[MACE-MPA-0 (machine-learned potential)] As2OTe2 in P4/nmm: volume of the conventional unit cell = 228.4 Å³, number of atoms in the cell = 10
[DFT-PBEsol] PbSn3In2Fe6 in Imm2 (remark: not the ground state): volume of the conventional unit cell = 418.8 Å³, number of formula units Z = 2
[DFT-PBEsol] half-Heusler MgLiN: volume of the conventional unit cell = 122.4 Å³, number of formula units Z = 4
[HSE06+D3] C15 Co2Zr: volume of the conventional unit cell = 346.3 Å³, number of atoms in the cell = 24
[DFT-r2SCAN] Ti2MgCaO6 in C2/c: volume of the conventional unit cell (40 atoms) = 549.6 Å³
[PET-OMat-S (machine-learned potential)] PdFe3Li3O8 in R-3m: volume of the conventional unit cell (hexagonal axes, Z = 3) = 459.8 Å³
[DFT-PBE] AlB2-type ScB2: volume of the conventional unit cell (Z = 1) = 30.15 Å³, volume per atom = 10.05 Å³
[DFT-r2SCAN] MoTiAs2 in Pmc21: volume of the conventional unit cell (8 atoms) = 133.7 Å³
[DFT-r2SCAN] Cd2Rb2OSeS in P-1: volume of the conventional unit cell = 370.1 Å³, number of atoms in the cell = 14
[GFN1-xTB (tight binding)] CuRu7 in Cmm2: volume of the conventional unit cell = 226.0 Å³, number of formula units Z = 2
[r²SCAN+rVV10] NiOsSb4 in P2/m: volume of the conventional unit cell = 128.3 Å³, number of formula units Z = 1, volume per atom = 21.39 Å³
[DFT (LDA)] Cr in Im-3m: volume of the conventional unit cell = 21.71 Å³, number of atoms in the cell = 2
[DFT-PBEsol] Al2TiLa3O9 in P4/mmm: volume of the conventional unit cell (Z = 1) = 167.5 Å³, volume per atom = 11.17 Å³
[DFT-PBE] PdNiS2 in Pmmm: volume of the conventional unit cell = 70.40 Å³, number of atoms in the cell = 4
[DFT-HSE06] NaBiC2O6 in C2/c: volume of the conventional unit cell (40 atoms) = 521.6 Å³
[DFT-r2SCAN] Heusler InAg2Li: volume of the conventional unit cell = 283.7 Å³, number of formula units Z = 4